KInP (space group P1̄) by HSE06 hybrid DFT => unit cell volume (6 atoms) 175.3 Å³, volume per atom 29.22 Å³
L10 NiPt (space group P4/mmm) by PET-OMat-S (machine-learned potential) => unit cell volume 26.63 Å³, number of atoms in the cell 2
BeAg₂SnSe₄ (space group I4̄2m) by MS0 => unit cell volume 389.6 Å³, number of formula units Z 2
Al3PAs2 (space group P3m1) by PET-MAD-S 1.6 (machine-learned potential) => unit cell volume 132.6 Å³, number of atoms in the cell 6